Calculated properties

bixbyite-type bismuth oxide
functional: r2SCAN+rVV10
magnetic moment: 0.00 μB/formula unit

FeLa$_{2}$MgSe$_{6}$ (R$\bar{3}$, rhombohedral)
functional: DFT-HSE06
remark: another spin order may be lower
magnetic moment: 0.68 μB/formula unit

MgInPO4 (Pna21)
functional: DFT-r2SCAN
magnetic moment: 0.00 μB/formula unit

MnGe$_{3}$Te$_{4}$ (R$\bar{3}$m, rhombohedral)
functional: DFT (LDA)
magnetic moment: 0.14 μB/formula unit